GGA-PBEsol gives palladium monosilicide (PdSi) (space group P4/nmm) a softest optical mode frequency at q = 0 (negative if unstable) of 135.9 cm-1, a mean linear expansion coefficient α at 300 K of 10.70 ppm/K, a linear thermal expansion coefficient perpendicular to the c axis at 300 K of 9.932 ppm/K, a linear thermal expansion coefficient parallel to the c axis at 300 K of 12.22 ppm/K, a Grüneisen γ(300 K) of 2.036 and a constant-pressure heat capacity (Cp) at 300 K of 46.70 J/(mol K). Experiment gives PdSi (Pnma) a linear thermal expansion coefficient of 16 10⁻⁶/K.

r²SCAN predicts that Mo3Ag (space group Cmmm) has a softest optical mode frequency at q = 0 (negative if unstable) of 33.72 cm-1, a mean linear expansion coefficient α at 300 K of 8.277 ppm/K, a Grüneisen γ(300 K) of 2.095, a constant-pressure heat capacity (Cp) at 300 K of 97.68 J/(mol K) and an entropy S at T = 298.15 K of 135.28 J/(mol K).